| crystal | space group | functional | magnetic moment per formula unit [μB] |
|---|---|---|---|
| MoCo$_{8}$ | I4/mmm, #139 | HSE12s | 15.59 |